Simulation summary

| formula | symmetry | theory | result |
|---|---|---|---|
| LiSbSeS | Cc | r2SCAN meta-GGA | quadrupole coupling size (Sb) 310 MHz; highest NQR line (Sb) 92.7 MHz; field gradient Vzz (Se) -28.5 ×10²¹ V/m²; field gradient's asymmetry (Se) 0.09; field gradient Vzz (S) 13.9 ×10²¹ V/m²; field gradient's asymmetry (S) 0.02 |
| CaTi2O4-type magnesium chromite | - | r2SCAN+U | quadrupole coupling size (Cr) 13.0 MHz; highest NQR line (Cr) 6.48 MHz |
| B6 Ho1 O18 Sc1 Sr6 | R3̄, No. 148 | r2SCAN meta-GGA | quadrupole coupling size (Sc) 8.72 MHz; highest NQR line (Sc) 1.87 MHz; field gradient Vzz (B) 2.68 ×10²¹ V/m²; field gradient's asymmetry (B) 0.19; quadrupole coupling size (B) 2.63 MHz; highest NQR line (B) 1.32 MHz |
| Nb2 Te6 Zr1 | C2/m, No. 12 | r2SCAN+rVV10 | quadrupole coupling size (Nb) 41.5 MHz; highest NQR line (Nb) 6.42 MHz |
| Hf2 Mg1 Rh4 Sn1 | R3̄m, No. 166 | r2SCAN meta-GGA | quadrupole coupling size (Hf) 107 MHz; highest NQR line (Hf) 22.9 MHz; field gradient Vzz (Sn) 0.14 ×10²¹ V/m²; field gradient's asymmetry (Sn) 0.00 |
| Ga2 La1 Pt3 | P6/mmm, No. 191 | r2SCAN meta-GGA | quadrupole coupling size (Ga) 31.9 MHz; highest NQR line (Ga) 15.9 MHz |
| CuNiAlF6 | P-31c | r2SCAN+U | quadrupole coupling size (Ni) 2.05 MHz; highest NQR line (Ni) 1.03 MHz; field gradient Vzz (Al) 0.39 ×10²¹ V/m²; field gradient's asymmetry (Al) 0.00; quadrupole coupling size (Al) 1.37 MHz; highest NQR line (Al) 0.412 MHz |
| As1 Ge1 S2 Y4 | P2/m, No. 10 | r2SCAN meta-GGA | quadrupole coupling size (As) 15.6 MHz; highest NQR line (As) 8.04 MHz |
| CsKFe2I8 | C2/m | r2SCAN+U+rVV10 | quadrupole coupling size (K) 2.46 MHz; highest NQR line (K) 1.34 MHz; field gradient Vzz (Fe) -1.32 ×10²¹ V/m²; field gradient's asymmetry (Fe) 0.78 |
| BaRu4Ge4 | I4/m | r2SCAN meta-GGA | quadrupole coupling size (Ru) 64.8 MHz; highest NQR line (Ru) 19.4 MHz; field gradient Vzz (Ge) 13.0 ×10²¹ V/m²; field gradient's asymmetry (Ge) 0.53; quadrupole coupling size (Ge) 61.6 MHz; highest NQR line (Ge) 10.0 MHz |
| Ba1 Br4 Sr1 | R3̄m, No. 166 | r2SCAN+rVV10 | quadrupole coupling size (Sr) 2.53 MHz; highest NQR line (Sr) 0.422 MHz |
| Mn4 Nb1 Ta1 | P3̄m1, No. 164 | r2SCAN meta-GGA | quadrupole coupling size (Nb) 27.8 MHz; highest NQR line (Nb) 4.46 MHz |